- B2 N1 P1 (space group P3m1, No. 156): PBEsol elastic tensor component C44 167.5 GPa, Voigt-Reuss-Hill Poisson ratio ν_VRH 0.166, Vickers hardness (empirical model) 29.09 GPa, vL (polycrystal) 12.30 km s⁻¹, S-wave velocity of the polycrystalline material 7.781 km s⁻¹, elastic-constant Debye temperature TD 1240 K